Simulation summary

Lu2 Ni2 O7 [Fd-3m, no. 227] was studied in r²SCAN+U, where its conventional cell volume equals 910.8 Å³ and its number of formula units Z equals 8. MgTiCu2 [Fm-3m] was studied in hybrid DFT (HSE06), where its conventional cell volume (Z = 4) equals 233.8 Å³. HfNiP [I41md] was studied in DFT (r2SCAN), where its conventional cell volume (Z = 4) equals 172.9 Å³. Cr2C [I4/mcm] was studied in DFT-PBEsol, where its conventional cell volume (12 atoms) equals 104.7 Å³. Within DFT (r2SCAN), Ti1 V2 [I4/mmm, no. 139] is found to have a conventional cell volume of 87.61 Å³, a number of formula units Z of 2 and a volume per atom of 14.60 Å³. Within PET-OMat-S (machine-learned potential), In4 P3 Sb1 [P3m1, no. 156] is found to have a conventional cell volume of 230.3 Å³ and a number of formula units Z of 1. silver metaborate [Cc, no. 9] was studied in MACE-MPA-0 (machine-learned potential) (remark: doubtful: it relaxed to a cell whose proportions differ from the given one's by over 8%), where its conventional cell volume equals 265.7 Å³ and its number of formula units Z equals 4. AuSb2 [Pa-3] was studied in DFT-PBE, where its conventional cell volume (12 atoms) equals 312.1 Å³. BaSrCa2Sb2O [I4mm] was studied in rSCAN, where its conventional cell volume equals 410.2 Å³ and its number of atoms in the cell equals 14. NiAs-type niobium monosulfide was studied in mBEEF, where its conventional cell volume equals 61.12 Å³ and its number of atoms in the cell equals 4. Within DFT-PBE, L11 CoPt is found to have a conventional cell volume (hexagonal axes) of 81.87 Å³ and a number of formula units Z of 3. Within DFT-PBEsol, Ba2Ag3Se2S2 [I4/mmm] is found to have a conventional cell volume (18 atoms) of 433.3 Å³. Within DFT-PBEsol, ZrTi7N4 [Amm2] is found to have a conventional cell volume of 300.4 Å³ and a number of atoms in the cell of 24. F6 Sr1 Te1 [C2/m, no. 12] was studied in DFT-PBEsol, where its conventional cell volume (Z = 2) equals 358.7 Å³. magnesium orthosilicate [Pmma, no. 51] was studied in DFT (r2SCAN), where its conventional cell volume equals 399.4 Å³, its number of formula units Z equals 6 and its volume per atom equals 9.510 Å³. Within DFT (r2SCAN), Sc2 Te1 [P4/nmm, no. 129] is found to have a conventional cell volume (Z = 2) of 160.5 Å³. Cd1 Hg3 S3 Se1 [R3m, no. 160] was studied in mBEEF, where its conventional cell volume (hexagonal axes, 24 atoms) equals 646.3 Å³ and its volume per atom equals 26.93 Å³. Within hybrid DFT (HSE06), CuIn2AsS2 [I-4m2] is found to have a conventional cell volume of 285.0 Å³ and a number of formula units Z of 2. Al3 Ga5 Se8 [P3m1, no. 156] was studied in PET-OMat-S+D3(BJ) (machine-learned potential), where its conventional cell volume equals 391.6 Å³, its number of formula units Z equals 1 and its volume per atom equals 24.48 Å³. O12 P4 W1 [C2/m, no. 12] was studied in r²SCAN+U, where its conventional cell volume (Z = 4) equals 1140 Å³. La2 Ni1 O12 Sr2 W2 [R-3m, no. 166] was studied in DFT-PBEsol, where its conventional cell volume (hexagonal axes, 57 atoms) equals 703.8 Å³ and its volume per atom equals 12.35 Å³. Cu1 Pt1 [P3m1, no. 156] was studied in MEAM (force field), where its conventional cell volume (6 atoms) equals 82.59 Å³ and its volume per atom equals 13.77 Å³. B2 ruthenium aluminide was studied in DFT (r2SCAN), where its conventional cell volume equals 26.52 Å³ and its number of formula units Z equals 1. Within DFT (r2SCAN), Ga2 Ni6 Y3 [Im-3m, no. 229] is found to have a conventional cell volume of 693.4 Å³, a number of atoms in the cell of 44 and a volume per atom of 15.76 Å³. Within r²SCAN+U, Cs2 F6 Fe1 In1 [Fm-3m, no. 225] is found to have a conventional cell volume (Z = 4) of 770.4 Å³ and a volume per atom of 19.26 Å³. fluorite calcium fluoride was studied in PET-MAD-S 1.6 (machine-learned potential), where its conventional cell volume (Z = 4) equals 162.0 Å³. Within r²SCAN+rVV10, osmium trioxide [P2_1/c, no. 14] is found to have a conventional cell volume (16 atoms) of 177.3 Å³ and a volume per atom of 11.08 Å³. Within DFT (r2SCAN), Co3 Ga2 Mn1 [P-3m1, no. 164] is found to have a conventional cell volume of 139.0 Å³ and a number of formula units Z of 2. Mg2PdIn [P4/mmm] was studied in DFT-PBEsol, where its conventional cell volume (4 atoms) equals 72.97 Å³ and its volume per atom equals 18.24 Å³. Within r²SCAN+D3(BJ), tantalum dioxide [P-3m1, no. 164] is found to have a conventional cell volume (3 atoms) of 37.37 Å³. Al1 Co1 Pt2 [P4/mmm, no. 123] was studied in r²SCAN+rVV10, where its conventional cell volume (4 atoms) equals 54.85 Å³. Nb5Pb [Cmmm] was studied in DFT (r2SCAN), where its conventional cell volume equals 226.4 Å³ and its number of formula units Z equals 2.